tetragonal Sr4AgGa [P4/mmm] by r²SCAN => magnetization M 0.0 μB per atom
stannite-type CZTSe by PBEsol => magnetization M 0.0 μB per atom